Simulation summary

According to DFT-PBEsol, the Sr-Pd-Ag compound Sr₇Pd₂Ag₂ (Imm2, #44) has an electronic density of states near the Fermi level (within about 0.4 eV) of 0.597 states/eV per atom.
At the DFT-r2SCAN level, Cd substituting for Ti (next to 9 Pd and 5 Ti) in Ti3Pd5 (P4/mmm) (8.33% Cd) shows an electronic density of states near the Fermi level (within about 0.4 eV) of 0.622 states/eV per atom.